First-principles data

Q: What does r2SCAN+rVV10 give for BiSb₃Y₄ (space group Pm3̄m)?
A: The unit cell volume (8 atoms) is 239.6 Å³ and the volume per atom is 29.95 Å³.

Q: What does r2SCAN+rVV10 give for NaO₆OsTe (space group P2/c)?
A: The unit cell volume is 231.5 Å³ and the number of atoms in the cell is 18.

Task: estimate the SCAN result for Ge₃NaP₃ (space group Pmc2₁).
Answer: unit cell volume 315.7 Å³ and number of formula units Z 2

Q: What does r2SCAN+U give for B₂Fe₅O₁₂Rh (space group P2₁/m)?
A: The unit cell volume is 386.8 Å³ and the number of atoms in the cell is 40.

Task: estimate the hybrid DFT (HSE06) result for BrCsF₂ (space group P6₃/mmc).
Answer: unit cell volume (8 atoms) 257.7 Å³

Task: estimate the DFT (r2SCAN) result for Cd₂CuF₈Na (space group Cmmm).
Answer: unit cell volume (Z = 2) 328.3 Å³ and volume per atom 13.68 Å³

Task: estimate the DFT (PBEsol) result for AuMo₂Se₄ (space group Fd3̄m) (remark: not the ground state).
Answer: unit cell volume 1212 Å³ and number of atoms in the cell 56

Q: What does DFT (PBEsol) give for As₄BrKO₆ (space group P6/mmm)?
A: The unit cell volume is 216.2 Å³ and the number of formula units Z is 1.